DFT results

At the r2SCAN+U level, the (110) face of magnesium vanadium oxide Mg$_2$V$_3$O$_8$ (C2/m) (terminated by O over O and MgV) shows a sphere-integrated magnetisation of the outermost vanadium atoms of 0.65 μB.
At the r2SCAN level, In2SeS2 (I41md) shows a clamped-ion permittivity ε$_∞$ computed with the r2SCAN functional of 4.66.
According to phonons alone in r2SCAN, at 300 K, the yttrium zinc nitride Y$_2$ZnN (Cmcm) has an electronic mean free path ℓ at room temperature from r²SCAN, with any spin–orbit coupling correction included of 4.8 nm and a r2SCAN electron-phonon resistivity at room temperature, SOC-corrected where applicable of 56.49 uOhm cm.
According to r2SCAN+rVV10, the cesium neodymium silver telluride CsNd$_2$Ag$_3$Te$_5$ (Cmcm) has a hole effective mass along a of 0.19 m₀, a hole effective mass along c of 0.62 m₀ and a m$_h$* along b of 1.3 m₀.
According to r2SCAN+rVV10, AsCdInS (R3m) has a Pugh ratio (K/G) of 2.67, a P-wave velocity V$_P$ of 4.18 km s⁻¹, a transverse sound velocity of 2.09 km s⁻¹, a Debye velocity of 2.35 km s⁻¹, a Debye characteristic temperature of 234 K and a minimum lattice contribution to the thermal conductivity of 0.52 W/m·K.
At the r2SCAN level, amorphous Si–Al–La–O (19.2 at.% Si, 13.4 at.% Al, 3.6 at.% La and 63.8 at.% O) (remark: a learned potential made the glass) shows a static k value of 6.718.
At the HSEsol level, the lanthanum zinc nickel oxide La$_2$ZnNiO$_6$ (P2$_1$/c) shows a calculated E$_g$ of 2.21 eV.
At the MACE-MPA-0 (machine-learned potential) level, Al substituting for Mg in MgYCu (Pbcm) (1 in 8) shows a substitution energy of -0.70 eV.
At the r2SCAN level, the tungsten technetium germanide W$_2$Tc$_5$Ge$_2$ (I4/mmm) shows a bulk modulus K of 278 GPa.
According to r2SCAN+SOC, the zirconium sulfide Zr$_2$S$_3$ (P$\bar{3}$1c) has an average DOS within approximately ±0.4 eV of the Fermi level of 0.423 states/eV per atom.
According to r2SCAN+rVV10 with HSE06 band edges, the CdSe(111)A [F$\bar{4}$3m]/WS$_2$(0001) [P6$_3$/mmc] heterojunction has a VBO (CdSe relative to WS$_2$) of 0.317 eV and a CBO (CdSe relative to WS$_2$) of 0.203 eV.
At the r2SCAN level, Hf3Pt4Bi2Sb2 (I-42m) shows a bulk modulus K of 120 GPa.
At the HSE06 level, the sodium thallium tin bromide Na$_2$TlSnBr$_6$ (R3) shows a max abs(m) in Sn atomic spheres of 0.24 μB.
At the r2SCAN level, FeCo$_3$ intermetallic (Pm$\bar{3}$m) shows a R(450 nm) of 54 %, a R(550 nm) of 63 %, a R(633 nm) of 66 % and a R(650 nm) of 66 %.
According to r2SCAN, ScGa$_5$Al intermetallic (P4/mmm) has a volume-normalised absorption cross-section of a small spherical particle in water over 400–700 nm of 12 μm²/μm³ and a volume-normalised absorption cross-section of a small spherical particle in water over 700–1350 nm of 2.2 μm²/μm³.
At the HSE06 level, Ba3ScNp2O9 (Cm) shows a calculated smallest direct gap of 3.18 eV.
At the r2SCAN level, the (210) face of Fe$_{13}$Zn$_3$ intermetallic (Pm$\bar{3}$m) shows a surface formation energy of 2.26 J/m2.
According to r2SCAN+rVV10, Pt3GaO8 (R-3m) has a total spin magnetic moment with spin-orbit coupling of 0.84 μB per formula unit.
At the HSE06 + spin-orbit coupling level, valence-band holes in magnesium pyrosulfate (P$\bar{1}$) (remark: The holes are so heavy that they may hop rather than move in bands, which the calculation assumes) shows a (PF/τ)_max (300 K) of 4.2 ×10¹⁰ W/(m K² s), a (PF/τ)_max (600 K) of 3.7 ×10¹⁰ W/(m K² s) and a (PF/τ)_max (900 K) of 3.3 ×10¹⁰ W/(m K² s).
According to rMS-RPBEl, Ta2WRu (Fm-3m) has an average v$_F$ of 4.474 10⁵ m/s.
According to r2SCAN+rVV10 shifted to the HSE06 gap, Rb4Ag2BiAs (Amm2) has a long-wavelength refractive index of 2.64, an ε$_{inf}$ of 6.99, a n at 589 nm of 3.52, a long-wavelength refractive-index anisotropy of 0.428, an optical birefringence at 589 nm of 0.826 and a photon energy hν at the 1 per micron onset of direct absorption of 2.09 eV.
According to r2SCAN+rVV10, an Au(001) coating on ZnO(11$\bar{2}$0) (remark: this method failed a lab check: a work of adhesion's change between two substrates) has an ideal work of separation of 1.16 J/m2, an adhesion work (no more than twice the surface energy of the metal) of 1.16 J/m2 and a contact angle θ of 100 degrees.
According to r2SCAN+rVV10, BiGe$_2$Sr$_2$ (P4/mbm) has an abs(C$_Q$) for Ge of 48.0 MHz, a highest NQR transition frequency for Ge of 7.87 MHz, an EFG V$_{zz}$ (Bi) of -87.3 ×10²¹ V/m², a Bi-site field-gradient asymmetry parameter of 0.00, an abs(C$_Q$) for Bi of 891 MHz and a highest NQR transition frequency for Bi of 148 MHz.
At the r2SCAN+U level, the sodium nickel ruthenium fluoride NaNiRuF$_6$ (C2/m) shows a valence band effective density of states N$_v$ at room temperature of 5.1e+20 per cm³, an energy separation to the next valence band of the same spin of 0.35 eV and a separation of the valence-band edges of the two spin channels of 0.38 eV.
According to r2SCAN+rVV10, MgNa$_2$Po$_2$ (Ibam) has a 6p-projected electron count per Po site in the occupied bands of 5.2 and a centroid of the occupied Po 6p PDOS (E$_{VBM}$ = 0) of -1.30 eV.
At the r2SCAN level, AuNi$_2$Zn intermetallic (I$\bar{4}$m2) shows a lowest zone-center optical phonon frequency (negative if imaginary) of 124.2 1/cm.
At the r2SCAN level, Ti2Pb (Cmcm) (remark: without LO-TO splitting) shows a top zone-centre optical mode of 255 1/cm.
At the r2SCAN level, Y$_5$Ru$_3$ intermetallic (C2/m) shows a nearest-neighbour spacing d(Ru–Ru) of 2.55 Å and a minimum yttrium–ruthenium bond distance d$_{min}$ of 2.79 Å.
At the r2SCAN level, lanthanum zirconate (Cmc2$_1$) shows a Raman shift of the strongest line of 348 1/cm, an area fraction of the most intense Raman line in per cent of 12, a Raman scattering efficiency of the most intense mode of 76 ×10⁻⁹ per cm per sr, a Raman scattering efficiency integrated over the whole spectrum of 620 ×10⁻⁹ per cm per sr and an average high-frequency dielectric constant ε$_∞$ of 4.41.
At the r2SCAN+rVV10 level, the (102) face of CdGeIn$_2$N$_4$ (I$\bar{4}$2m) shows a surface formation energy of 1.83 J/m2.
According to r2SCAN, SiNF (Pca21) has an E$_{form}$ of -2.18 eV/atom.
According to HSE06, BrCl$_4$Mn$_2$ (Fdd2) has a max abs(m) in Mn atomic spheres of 4.12 μB.